DFT results

the study of a defect in HSE06 (with r²SCAN's lattice and size correction) predicts that a carbon interstitial defect (C$_{\mathrm{i}}$) in magnesium boronitride in P4/mmm, No. 123 has a donor ionisation energy E$_C$ − E$_D$ calculated with HSE06 of 0.26 eV and a deepest defect level from the nearest band edge (HSE06) of 0.26 eV. the study of a defect in HSE06 (with r²SCAN+rVV10's lattice and size correction) gives a substitutional chlorine impurity at the tellurium site (Cl$_{\mathrm{Te}}$) in ZnAlSbTe in R3m, No. 160 a donor ionisation energy E$_C$ − E$_D$ calculated with HSE06 of 0.52 eV, a defect acceptor ionization energy E$_A$ − E$_V$ calculated with HSE06 of 1.53 eV and a deepest defect level from the nearest band edge (HSE06) of 0.52 eV. a hydrogen-like model (on r²SCAN+rVV10's band mass) predicts that a bismuth-on-germanium antisite (Bi$_{\mathrm{Ge}}$) in Bi$_2$Ge$_2$S$_5$ in P-3m1, No. 164 (remark: a hydrogen-like estimate) has a donor ionisation energy E$_C$ − E$_D$ calculated with HSE06 of 0.00 eV and a deepest defect level from the nearest band edge (HSE06) of 0.00 eV. the study of a defect in HSE06 (with r²SCAN+rVV10's lattice and size correction) predicts that a substitutional antimony impurity at the germanium site (Sb$_{\mathrm{Ge}}$) in Ge$_3$F$_8$ in P2$_1$/c, No. 14 has a donor ionisation energy E$_C$ − E$_D$ calculated with HSE06 of 3.20 eV, a defect acceptor ionization energy E$_A$ − E$_V$ calculated with HSE06 of 2.74 eV and a deepest defect level from the nearest band edge (HSE06) of 2.74 eV. the study of a defect in HSE06 (with r²SCAN's lattice and size correction) gives O vacancy in TiGeO4 in I-4m2 a donor ionisation energy E$_C$ − E$_D$ calculated with HSE06 of 0.53 eV and a depth of the deepest anion vacancy level from the nearest band edge (HSE06) of 0.53 eV. a hydrogen-like model (on r²SCAN+rVV10's band mass) predicts that a substitutional hafnium impurity at the antimony site (Hf$_{\mathrm{Sb}}$) in BiSbTe$_3$ in P2/m, No. 10 (remark: a hydrogen-like estimate) has a donor ionisation energy E$_C$ − E$_D$ calculated with HSE06 of 0.00 eV and a deepest defect level from the nearest band edge (HSE06) of 0.00 eV.